{"formula": "(NH4)2MgF4", "sg": "P21/c", "xc": "r2SCAN+rVV10", "energy above hull [meV/atom]": 0.0, "cohesive energy [eV/atom]": 3.79, "density [g/cm³]": 2.06}
{"formula": "YInTeSe", "sg": "R3m, No. 160", "xc": "r2SCAN+rVV10 and r2SCAN", "largest shear thickness coupling k2 [%]": 5.0, "largest clamped film e31f [C/m²]": 0.65, "largest harvesting figure [GPa]": 1.4}
{"formula": "K4CoO4", "sg": "P42/nmc", "xc": "r2SCAN+U", "rms displacement along one axis at 0 K (K) [Å]": 0.062, "rms displacement along one axis at 0 K (Co) [Å]": 0.043, "rms displacement along one axis at 0 K (O) [Å]": 0.069}
{"formula": "Sn₂OF₂", "sg": "P2₁/m, No. 11", "xc": "r2SCAN+rVV10 shifted to the HSE06 gap", "refractive index at 589 nm (at 8° from a)": 2.16, "refractive index at 589 nm (nearly perpendicular to the ab plane)": 2.30, "refractive index at 589 nm (along b)": 2.39}
{"formula": "Ca₃YTe₄", "sg": "Cmmm, No. 65", "xc": "r2SCAN+rVV10", "elastic constant (C11) [GPa]": 84.1, "elastic constant (C12) [GPa]": 13.7, "elastic constant (C13) [GPa]": 45.0, "elastic constant (C22) [GPa]": 116, "elastic constant (C23) [GPa]": 13.3, "elastic constant (C33) [GPa]": 84.8}
{"formula": "CsTmCoS3", "sg": "Cmcm", "case": "at 600 K", "xc": "r2SCAN+rVV10", "median speed (heat carriers along the best direction) [km/s]": 1.4, "median lifetime (heat carriers along the best direction) [ps]": 4.6}
{"formula": "RbIn₂GaI₈", "sg": "P3̄, No. 147", "xc": "r2SCAN+rVV10", "band centre from the valence band top (filled shells, Ga 4s) [eV]": -3.26, "electrons per atom (filled shells, Ga 4p)": 1.1, "electrons per atom (filled shells, I 5p)": 5.3, "band centre from the valence band top (filled shells, I 5p) [eV]": -1.98}
{"formula": "SrPdSn", "sg": "P21/c", "xc": "HSE06", "calculated band gap [eV]": 0.0}
{"formula": "Ag₂InGaTe₄", "sg": "I4̄2m, No. 121", "case": "holes", "xc": "r2SCAN + spin-orbit coupling", "remark": "The undoped crystal's own electrons and holes change the coefficient by 10 μV/K or more up to 10¹⁸ per cm³ at 300 K, up to 10¹⁹ at 600 K and up to 10²⁰ at 900 K, and the second set's often at heavier doping and lower temperature too. Those values, of which some even have their sign reversed, hang on the gap, and on giving electrons and holes the same relaxation time. r2SCAN usually makes a gap too narrow. HSE06 gives these bands a gap of 0.43 eV", "Seebeck coefficient at 900 K (doping 1e+18 per cm³) [μV/K]": -101, "Seebeck coefficient at 900 K (doping 1e+19 per cm³) [μV/K]": -12, "Seebeck coefficient at 900 K (doping 1e+20 per cm³) [μV/K]": 212, "Seebeck coefficient at 900 K (doping 1e+21 per cm³) [μV/K]": 107}
{"formula": "Mg₃Zr₂TiN₆", "sg": "C2/m, No. 12", "xc": "r2SCAN", "elastic constant (C11) [GPa]": 313, "elastic constant (C12) [GPa]": 110, "elastic constant (C13) [GPa]": 132, "elastic constant (C22) [GPa]": 459, "elastic constant (C23) [GPa]": 59.1, "elastic constant (C33) [GPa]": 395}
{"formula": "RbKCo₂Br₈", "sg": "P1, No. 1", "xc": "r2SCAN+U+rVV10", "volume [Å³ per atom]": 33}
{"formula": "NiF3", "sg": "R-3", "xc": "r2SCAN+U shifted to the HSE06 gap", "calculated onset above band gap [eV]": 0.33, "onset of direct absorption at 10 per μm [eV]": 2.82, "direct absorption at 589 nm [per μm]": 0.00, "efficiency of an ideal solar cell 0.5 μm thick by direct absorption [%]": 6.4}